We ran r2SCAN on Fe6 Si1 W1 (P4/mmm) and found that its self-consistent anisotropy field B_a at the r2SCAN level is 5.6 T, its self-consistent r2SCAN magnetic hardness parameter is 1.40, its theoretical maximum BH product from self-consistent r2SCAN calculations is 404 kJ/m³ and its μ_0M (r2SCAN) is 1.43 T.